La3Pt2CuIn3 [P-62m] / PBEsol+SOC / electrical resistivity at 300 K: 42.0 micro-ohm cm
orthorhombic Y2GeSi2 [Immm] / PBEsol / electrical resistivity at 300 K: 21.0 micro-ohm cm
tetragonal Ga6IrSr [P4/mmm] / PBEsol+SOC / electrical resistivity at 300 K: 25.0 micro-ohm cm
TiAgIn [P63/mmc] / PBEsol / electrical resistivity at 300 K: 35.0 micro-ohm cm
shandite-type Pb2Rh3Se2 / r2SCAN / electrical resistivity at 300 K: 87.0 micro-ohm cm
trigonal VZr2C2N [P-3m1] / r2SCAN / electrical resistivity at 300 K: 92.4 micro-ohm cm
orthorhombic NiPdB2 [Pmn21] / r2SCAN / electrical resistivity at 300 K: 29.1 micro-ohm cm
trigonal Zr5HfC3N3 [P3m1], on the lattice of HfNb5C3N3 / r2SCAN / electrical resistivity at 300 K: 20.3 micro-ohm cm